Calculated properties

[r²SCAN + spin-orbit coupling] potassium lanthanum sulfide [R-3m], electrons: max. power factor/τ (T = 300 K) = 12 ×10¹⁰ W/(m K² s), max. power factor/τ (T = 600 K) = 33 ×10¹⁰ W/(m K² s), max. power factor/τ (T = 900 K) = 54 ×10¹⁰ W/(m K² s)
[HSE06 + spin-orbit coupling] 2H-silicon carbide [P63mc], holes: maximum S²σ/τ at room temperature for abs(S) ≥ 100 μV/K = 10 ×10¹⁰ W/(m K² s)
[r²SCAN + spin-orbit coupling] pyrite-type MgTe2 [Pa-3], electrons (remark: The undoped crystal's own electrons and holes change the coefficient by 10 μV/K or more up to 10¹⁸ per cm³ at 900 K, and the second set's often at heavier doping and lower temperature too. Those values hang on the gap, and on giving electrons and holes the same relaxation time. r2SCAN usually makes a gap too narrow. HSE06 gives these bands a gap of 1.73 eV): max. power factor/τ (T = 300 K) = 7.0 ×10¹⁰ W/(m K² s), max. power factor/τ (T = 600 K) = 16 ×10¹⁰ W/(m K² s), max. power factor/τ (T = 900 K) = 26 ×10¹⁰ W/(m K² s)
[r²SCAN + spin-orbit coupling] CuCoZrS4 [Imma], electrons (remark: The undoped crystal's own electrons and holes change the coefficient by 10 μV/K or more up to 10¹⁸ per cm³ at 300 K, up to 10²⁰ at 600 K and up to 10²⁰ at 900 K, and the second set's often at heavier doping and lower temperature too. Those values hang on the gap, and on giving electrons and holes the same relaxation time. r2SCAN usually makes a gap too narrow): max. power factor/τ (T = 300 K) = 16 ×10¹⁰ W/(m K² s), max. power factor/τ (T = 600 K) = 46 ×10¹⁰ W/(m K² s), max. power factor/τ (T = 900 K) = 62 ×10¹⁰ W/(m K² s)
[r²SCAN + spin-orbit coupling] strontium zinc tantalate [P-3m1], electrons: maximum S²σ/τ at room temperature for abs(S) ≥ 100 μV/K = 3.8 ×10¹⁰ W/(m K² s)
[HSE06 + spin-orbit coupling] Ag2BeGeSe4 [I-4], electrons: max. power factor/τ (T = 300 K) = 4.2 ×10¹⁰ W/(m K² s), max. power factor/τ (T = 600 K) = 13 ×10¹⁰ W/(m K² s), max. power factor/τ (T = 900 K) = 23 ×10¹⁰ W/(m K² s)
[HSE06 + spin-orbit coupling] barium bismuth oxide Ba4Bi2O [P21/m], electrons: max. power factor/τ (T = 300 K) = 2.7 ×10¹⁰ W/(m K² s), max. power factor/τ (T = 600 K) = 7.6 ×10¹⁰ W/(m K² s), max. power factor/τ (T = 900 K) = 12 ×10¹⁰ W/(m K² s)
[r²SCAN + spin-orbit coupling] ordered Cd0.5Zn0.5Se [P3m1], electrons: max. power factor/τ (T = 300 K) = 1.3 ×10¹⁰ W/(m K² s), max. power factor/τ (T = 600 K) = 3.7 ×10¹⁰ W/(m K² s), max. power factor/τ (T = 900 K) = 6.6 ×10¹⁰ W/(m K² s)